Simulation summary

[MACE-MPA-0 (machine-learned potential)] In3Al2GaN5As [Cm], -1.5% uniaxial strain along [010], other dimensions held: E_strain = 1.729 meV per atom, uniaxial stress σ (positive in tension) = -2.506 GPa
[HSE06] Ba4Hf3O10 [I4/mmm], -3% uniaxial strain along [001] (remark: doubtful: two programs disagree under PBEsol): E_strain = 10.93 meV per atom
[PET-OMAD-S+D3(BJ) (machine-learned potential)] B1 sodium bromide, -2% uniaxial strain along [110]: E_strain = 0.951 meV per atom, uniaxial stress σ (positive in tension) = -0.622 GPa
[BLYP] monoclinic cadmium tin telluride CdSn5Te6 [C2/m, monoclinic], +3% biaxial strain in the (001) plane, other dimensions held: E_strain = 12.85 meV per atom, mean in-plane stress (negative in compression) = 1.695 GPa
[PET-OMAD-S (machine-learned potential)] Sc2O3 [C2/m], +2.4% shear strain between [001] and [010]: E_strain = 1.450 meV per atom, shear stress σs = 1.640 GPa
[LDA] 2H-SnS2 [P-3m1], -3% biaxial strain in the (0001) plane: E_strain = 20.44 meV per atom, mean in-plane stress (negative in compression) = -5.244 GPa
[PBEsol] monoclinic intermetallic Rb3KCa2Pb2 [Pm, monoclinic], +0.5% biaxial strain in the (100) plane: E_strain = 0.073 meV per atom, mean in-plane stress (negative in compression) = 0.078 GPa
[r2SCAN] Sr2Ta2O7 [Cmc21], +1% biaxial strain in the (001) plane: E_strain = 2.279 meV per atom, mean in-plane stress (negative in compression) = 2.833 GPa
[r2SCAN+rVV10] Sn3S2Se4 [P-3m1], +4.5% biaxial strain in the (0001) plane, other dimensions held: E_strain = 42.85 meV per atom, mean in-plane stress (negative in compression) = 5.455 GPa
[GFN1-xTB (tight binding)] orthorhombic cobalt nickel silicide CoNiSi2 [Pmc2_1, orthorhombic], -1% biaxial strain in the (001) plane: E_strain = 1.267 meV per atom, mean in-plane stress (negative in compression) = -1.565 GPa
[SevenNet-0 (machine-learned potential)] tetragonal Ga2S2Te [I4_1md, tetragonal], -3% biaxial strain in the (110) plane: E_strain = 5.410 meV per atom, mean in-plane stress (negative in compression) = -1.116 GPa
[PBEsol] monoclinic In2GaAsPSb [Cm, monoclinic], +2.25% shear strain between [100] and [010]: E_strain = 0.982 meV per atom, shear stress σs = 0.515 GPa
[MACE-MPA-0 (machine-learned potential)] hexagonal lutetium silver silicide LuAgSi [P-62m, hexagonal], +3.38% shear strain between [1-100] and [11-20]: E_strain = 3.840 meV per atom, shear stress σs = 1.903 GPa
[MACE-MPA-0 (machine-learned potential)] post-perovskite diiron trioxide, -2.4% biaxial strain in the (001) plane, other dimensions held: E_strain = 17.11 meV per atom, mean in-plane stress (negative in compression) = -11.62 GPa
[GFN1-xTB (tight binding)] 3R-molybdenum(IV) selenide, -2.4% uniaxial strain along [0001], other dimensions held (remark: doubtful: it relaxed to a cell whose proportions differ from the given one's by over 8%): E_strain = 2.719 meV per atom, uniaxial stress σ (positive in tension) = -1.944 GPa
[PET-OMat-S (machine-learned potential)] tetragonal intermetallic Ti2ZnGa [P4/mmm, tetragonal], +1.2% biaxial strain in the (001) plane: E_strain = 0.760 meV per atom, mean in-plane stress (negative in compression) = 0.745 GPa